[r²SCAN+rVV10] C10H10O5Pb (space group P-1): monolayer ionization energy = 5.51 eV, electron affinity of the monolayer = 1.34 eV, layer height h from lowest to highest nucleus = 10.27 Å, interlayer d-spacing of the bulk = 9.20 Å, shortest interatomic distance between layers = 2.00 Å